Calculated properties

r2SCAN meta-GGA gives SrHgF4 [Cmcm] a volume of the unit cell (24 atoms) of 438.8 Å³. r2SCAN meta-GGA gives W [Fd-3m] a volume of the unit cell of 398.6 Å³ and a number of atoms in the cell of 24. GGA-PBEsol predicts that K3SbSe3 [R3m] has a unit cell volume (hexagonal axes) of 678.2 Å³ and a number of atoms in the cell of 21. GGA-PBE gives rock-salt CaSe [Fm-3m] a unit-cell volume (8 atoms) of 212.2 Å³. PET-OMAD-S (machine-learned potential) predicts that InB4AlSb6 [Cm] has a cell volume V of 525.7 Å³ and a number of formula units Z of 2. r2SCAN meta-GGA gives Pb3Sn2S5 [C2/m] a unit cell volume (Z = 2) of 516.8 Å³. r2SCAN meta-GGA gives Li2GeSSe2 [Imm2] a volume of the conventional unit cell of 267.0 Å³ and a number of atoms in the cell of 12. r2SCAN meta-GGA gives MoFeCoNi [I-4m2] a volume of the conventional unit cell (Z = 2) of 95.36 Å³. r2SCAN meta-GGA gives Ba2SrSi6N2O12 [P3] a cell volume V of 309.3 Å³, a number of formula units Z of 1 and a volume per atom of 13.45 Å³. PET-MAD-S 1.6 (machine-learned potential) predicts that GaIn3N3As [P3m1] has a volume of the unit cell (8 atoms) of 136.0 Å³. GGA-PBEsol predicts that CaCd2Sb2 [P-3m1] has a volume of the unit cell of 138.6 Å³, a number of atoms in the cell of 5 and a volume per atom of 27.72 Å³. GGA-PBE predicts that PON [C2] has a cell volume of 566.4 Å³ and a number of atoms in the cell of 30.